First-principles data

At the r²SCAN+rVV10 level, cubic GeTe (Fm-3m) shows a cell volume (8 atoms) of 211.0 Å³.
According to r2SCAN meta-GGA, La6MgSn (Fm-3m, cubic) has a unit cell volume of 1056 Å³ and a number of formula units Z of 4.